DFT results

Calculations on Ag2InGaSeS3 (P1, #1) with DFT (r2SCAN) yield a unit cell volume of 190.6 Å³ and a number of formula units Z of 1.

Calculations on Ge with DFT-PBE yield a conventional cell volume (8 atoms) of 190.8 Å³.

Calculations on YbRh3B2 (P6/mmm, #191) with SG4 yield a cell volume of 75.21 Å³ and a number of formula units Z of 1.

With r²SCAN+rVV10, we obtain for Y2TaS5 (C2/m) a unit-cell volume of 3133 Å³, a number of atoms in the cell of 160 and a volume per atom of 19.58 Å³.

Calculations on omega-phase Zr with DFT (r2SCAN) yield a volume of the conventional unit cell (3 atoms) of 69.42 Å³.

With TM, we obtain for PdAgO2 (Pmmm) a unit-cell volume of 54.52 Å³ and a number of atoms in the cell of 4.

With HISS, we obtain for AgCu5 (P-62m) a conventional cell volume (6 atoms) of 78.18 Å³.

Calculations on TaPtCoAl (P4mm) with PET-OMat-S (machine-learned potential) yield a volume of the unit cell of 56.46 Å³, a number of atoms in the cell of 4 and a volume per atom of 14.11 Å³.